Formula, Symmetry, Method, Result
VHSeS, R3m, r²SCAN+rVV10, average electron effective mass 1.00 m0
Mg₂ZrIr₂, Cmmm, r²SCAN, energy width ΔE of the hyperbolic window 0.09 eV; average interband ε₂ between 800 and 2500 nm 26